Cl₆In₂SnZn (P1, No. 1)
functional: r²SCAN+rVV10
conventional cell volume: 282.9 Å³
number of atoms in the cell: 10
volume per atom: 28.29 Å³

Co₃FeRh₄Si₄ (Pm, No. 6)
functional: DFT (r2SCAN)
conventional cell volume: 146.2 Å³
number of atoms in the cell: 12

As₂O₆Pb (P3̄1m, No. 162)
functional: HSE06+D3
conventional cell volume (9 atoms): 111.5 Å³

CdO₂Sr (P4/mmm, No. 123)
functional: DFT-PBEsol
conventional cell volume: 62.34 Å³
number of formula units Z: 1

titanium(IV) nitride (R3̄m, No. 166)
functional: DFT-PBEsol
conventional cell volume (hexagonal axes): 203.4 Å³
number of formula units Z: 3

TaN (P63mc)
functional: TPSS
conventional cell volume: 52.27 Å³
number of atoms in the cell: 4

Cs7Fe4F15 (P21/c)
functional: r²SCAN+U
conventional cell volume (Z = 2): 1028 Å³

Zr3Ti3Ge2P (P-62m)
functional: PET-OMAD-S (machine-learned potential)
conventional cell volume: 154.0 Å³
number of formula units Z: 1

D022 TaNi3 (I4/mmm)
functional: DFT (LDA)
conventional cell volume: 92.85 Å³
number of atoms in the cell: 8

Ba3CuZnSb3 (Amm2)
functional: DFT (r2SCAN)
conventional cell volume (Z = 2): 541.3 Å³

As₂S₃TeY₆ (C2/m, No. 12)
functional: DFT (r2SCAN)
conventional cell volume (24 atoms): 566.9 Å³

CdHgS2 (P3m1)
functional: DFT-PBEsol
conventional cell volume: 100.7 Å³
number of atoms in the cell: 4

ordered AlP₀.₄Sb₀.₆ (Imm2, No. 44)
functional: DFT (r2SCAN)
conventional cell volume (20 atoms): 510.4 Å³
volume per atom: 25.52 Å³

Co₂NiRuSi₂ (P3m1, No. 156)
functional: GAM
conventional cell volume (Z = 1): 65.78 Å³

Cs₂I₆LiY (Fm3̄m, No. 225)
functional: DFT-PBEsol
conventional cell volume: 1641 Å³
number of atoms in the cell: 40
volume per atom: 41.01 Å³

Al₂AuCuO₄ (P6̄m2, No. 187)
functional: DFT-PBEsol
conventional cell volume (8 atoms): 84.08 Å³